DFT results

compound; space group; functional; remark; total spin moment per formula unit [μB]
FeNiB2; No. 38; PBEsol; other calculations of this phase find no net moment; 0.9
Ba6AgZn2; No. 71; r²SCAN; -; 0.05
Nb4ReRu3; No. 229; r²SCAN; -; 0.00
manganese hexafluorosilicate; No. 148; r²SCAN+U; the magnetic order is undecided; 0.00